| Crystal | Symmetry | Case | Theory | Remark | Result |
|---|---|---|---|---|---|
| monoclinic erbium oxyhydroxide | - | - | DFT (r2SCAN) | - | elastic stiffness C46 13.2 GPa |
| Ga₃InP₃Sb | No. 160 | - | PET-OMAD-S (machine-learned potential) | - | softest optical mode frequency at q = 0 (negative if unstable) 41.91 cm⁻¹ |
| Al₃Te₄ | No. 12 | - | DFT (r2SCAN) | - | mass density 5.263 g/cm³; average nearest-neighbor distance 2.783 Å; unit-cell edge length a 14.70 Å; lattice constant b 4.008 Å; lattice parameter c 6.989 Å; β (conventional cell) 115.0 degrees |
| MoZrSi (010) | No. 62 | 7.0 Å slab | DFT (PBEsol) | - | E_vac − EF 3.93 eV |
| Al₉Mn₆Si | No. 123 | - | DFT (r2SCAN) | - | mass density 4.50 g/cm³; E_coh 3.77 eV atom⁻¹; DOS at the Fermi level 0.331 per eV per atom |
| SrMg₂N₂(0001) [P-3m1] on top of WSe₂(0001) [P6₃/mmc] | - | - | r²SCAN+rVV10 | - | work of separation W_sep 0.462 J/m2; minimum interfacial distance 2.89 Å; interface dipole potential -0.457 eV |
| GaInMgSe₄ | No. 82 | - | r²SCAN+rVV10 and r²SCAN | - | highest thickness-shear piezoelectric coupling K² 2.3 %; maximum effective transverse piezoelectric coefficient e31,f 0.23 C m⁻²; largest piezoelectric energy harvesting (PEH) figure of merit 0.62 GPa |
| Zn₆Ca₂Si₃ | No. 189 | - | DFT (r2SCAN) | - | interband ε2 at 0.5 eV 11; interband ε2 at 0.75 eV 22; interband ε2 at 1 eV 21; interband ε2 at 1.25 eV 12; interband ε2 at 1.5 eV 11; interband ε2 at 2 eV 19 |
| PbSnO3 | R-3 | (11-20) surface, 10.9 Å film | hybrid DFT (HSE06) | - | surface EA 2.72 eV |
| Fr3Rb2IO6 | C2/m | - | DFT (r2SCAN) | - | average volume of francium atoms by Bader partitioning 36.7 Å^3; average volume of rubidium atoms by Bader partitioning 25.7 Å^3; average volume of iodine atoms by Bader partitioning 9.0 Å^3; average volume of oxygen atoms by Bader partitioning 16.0 Å^3 |
| Tl₂Pd₆H | No. 123 | - | DFT (r2SCAN) | - | mass density 12.92 g/cm³; energy relative to the most stable decomposition products 16 meV/atom; E_coh 3.71 eV atom⁻¹; DOS at the Fermi level 0.39 per eV per atom |
| Au₃Pd₂Ca₈ | No. 65 | - | DFT (r2SCAN) | - | DOS at the Fermi level (SOC included) 0.45 per eV per atom |
| Ga₅Zn₃ | No. 166 | - | BEEF-vdW | doubtful | density of states within about 0.4 eV of the Fermi energy 0.381 states/eV per atom |
| ZnIrRh₃ | No. 12 | - | DFT (r2SCAN) | - | total spin magnetization with SOC 0.11 μB per formula unit |
| CrW₂B₂ | No. 127 | - | DFT (r2SCAN) | - | magnitude of the Cr spin magnetic moment with spin-orbit coupling 0.58 μ_B |
| lithium hexafluorogallate (Li₃GaF₆) | No. 33 | - | DFT (r2SCAN) | - | n(Ga 4s) per atom summed over filled states 0.4; centre of gravity of the occupied Ga 4s states with respect to the top of the valence band -4.60 eV; n(Ga 4p) per atom summed over filled states 0.6; centre of gravity of the occupied Ga 4p states with respect to the top of the valence band -2.77 eV; n(F 2p) per atom summed over filled states 5.7; centre of gravity of the occupied F 2p states with respect to the top of the valence band -1.29 eV |
| Ge₂ON₂(110) [Cmc2₁]/HfO₂(100) [P4₂/nmc] junction | - | - | r²SCAN+rVV10 with HSE06 band edges | - | valence band offset of Ge₂ON₂ with respect to HfO₂ 0.51 eV; conduction band offset of Ge₂ON₂ with respect to HfO₂ -1.34 eV |
| Zn₄IrMg | No. 191 | - | DFT (r2SCAN) | - | bulk modulus K 115 GPa |
| Pd₂AgY₃Si₂Ge | No. 38 | uniaxially strained by +3% along [100] | DFT (r2SCAN) | - | density of states within about 0.2 eV of the Fermi energy 0.536 states/eV per atom; elastic strain energy 4.969 meV/atom; uniaxial stress (tension positive) 2.774 GPa |
| CrHfSi | No. 62 | - | DFT (r2SCAN) | - | root-mean-square displacement of hafnium atoms along a at 298 K 0.059 Å; √⟨u_b²⟩ of Hf at 298 K 0.061 Å; u_rms of Hf along c at 298 K 0.059 Å; root-mean-square displacement of chromium atoms along a at 298 K 0.066 Å; √⟨u_b²⟩ of Cr at 298 K 0.084 Å; u_rms of Cr along c at 298 K 0.060 Å |
| ZrAg₃Y₃Se₈ | No. 166 | - | r²SCAN+rVV10 | - | B/G ratio 3.08; speed of sound (longitudinal) 3.76 km/s; shear sound velocity 1.79 km/s; Debye-averaged speed of sound 2.01 km/s; Debye temperature θD 205 K; glass limit of κ_lat 0.48 W/m·K |
| AlGa₂Pd₄La | No. 166 | - | DFT (r2SCAN) | metallic, and in good metals electrons carry most of the heat | B/G ratio 2.93; speed of sound (longitudinal) 4.39 km/s; shear sound velocity 2.12 km/s; Debye-averaged speed of sound 2.39 km/s; Debye temperature θD 273 K; glass limit of κ_lat 0.71 W/m·K |
| Cu₂LiCsCl₄ | No. 23 | - | r²SCAN+rVV10 | - | V/N 26.6 Å^3/atom |
| AuMnBr₆ | No. 12 | - | hybrid DFT (HSE06) | - | magnitude of the largest Mn magnetic moment within atomic spheres 3.96 μ_B |